{"compound": "CuPS", "space_group": "Pmn21, orthorhombic", "method": "PBEsol+DMFT", "Sommerfeld coefficient γ [mJ/(mol K²)]": 1.980}
{"compound": "FeIr3 intermetallic", "space_group": "P63/mmc, hexagonal", "method": "PBEsol+DMFT", "remark": "not the ground state", "Sommerfeld coefficient γ [mJ/(mol K²)]": 24.488}
{"compound": "lanthanum cobalt bismuth arsenide La2Co4Bi3As", "space_group": "Amm2, orthorhombic", "method": "PBEsol+DMFT", "Sommerfeld coefficient γ [mJ/(mol K²)]": 67.14}
{"compound": "Ru2Co4Cu intermetallic", "space_group": "R3m, rhombohedral", "method": "PBEsol+DMFT", "Sommerfeld coefficient γ [mJ/(mol K²)]": 56.259}
{"compound": "VMn8 intermetallic", "space_group": "I4/mmm, tetragonal", "method": "PBEsol+DMFT", "Sommerfeld coefficient γ [mJ/(mol K²)]": 102.24}
{"compound": "γ′-Co3Al", "method": "PBEsol+DMFT", "Sommerfeld coefficient γ [mJ/(mol K²)]": 41.72}
{"compound": "hafnium vanadium selenide Hf2VSe6", "space_group": "R-3, rhombohedral", "method": "PBEsol+DMFT", "Sommerfeld coefficient γ [mJ/(mol K²)]": 53.217}
{"compound": "TiTa2SiC4", "space_group": "R3m", "method": "PBEsol+DMFT", "Sommerfeld coefficient γ [mJ/(mol K²)]": 4.328}
{"compound": "titanium selenide TiSe", "space_group": "P63/mmc, hexagonal", "method": "PBEsol+DMFT", "Sommerfeld coefficient γ [mJ/(mol K²)]": 3.616}
{"compound": "TaNiB", "space_group": "Cmcm", "method": "PBEsol+DMFT", "Sommerfeld coefficient γ [mJ/(mol K²)]": 3.051}
{"compound": "Ir3PtNi2 intermetallic", "space_group": "P3m1, trigonal", "method": "PBEsol+DMFT", "Sommerfeld coefficient γ [mJ/(mol K²)]": 41.268}
{"compound": "Ti3Fe2Co intermetallic", "space_group": "Cm, monoclinic", "method": "PBEsol+DMFT", "Sommerfeld coefficient γ [mJ/(mol K²)]": 51.168}
{"compound": "TaIrNi", "space_group": "P63/mmc", "method": "PBEsol+DMFT", "Sommerfeld coefficient γ [mJ/(mol K²)]": 1.653}
{"compound": "barium ruthenium oxide BaRu2O6", "space_group": "P-31m, trigonal", "method": "PBEsol+DMFT", "Sommerfeld coefficient γ [mJ/(mol K²)]": 10.665}
{"compound": "Ru2Pt3 intermetallic", "space_group": "R-3m, rhombohedral", "method": "PBEsol+DMFT", "Sommerfeld coefficient γ [mJ/(mol K²)]": 13.395}
{"compound": "nickel silver sulfide Ni2AgS4", "space_group": "P2/m, monoclinic", "method": "PBEsol+DMFT", "Sommerfeld coefficient γ [mJ/(mol K²)]": 4.011}